- B4P3N (P-43m, no. 215): GGA-PBE conventional cell volume 81.68 Å³, number of formula units Z 1
- Cu4TeSe3 (Pmn21): r2SCAN+rVV10 volume of the conventional unit cell 333.8 Å³, number of formula units Z 2
- double perovskite Ba2LuSbO6: MACE-MPA-0 (machine-learned potential) unit cell volume (40 atoms) 597.2 Å³
- Y3LuGaB3 (Cm, no. 8): MACE-MPA-0 (machine-learned potential) cell volume V 298.2 Å³, number of formula units Z 2